First-principles data

## C12H14ClN5O2S (No. 2)
r2SCAN+rVV10 results
average Bader volume per C atom: 9.0 Å3
average Bader volume per H atom: 5.1 Å3
average Bader volume per O atom: 17.2 Å3
average Bader volume per N atom: 14.1 Å3
average Bader volume per S atom: 33.3 Å3
average Bader volume per Cl atom: 29.4 Å3

## Li2TaBiO6 (R3), +1.5% biaxial strain in the (0001) plane
MS1 results
E_strain: 2.901 meV atom⁻¹
mean biaxial stress (tension positive): 3.220 GPa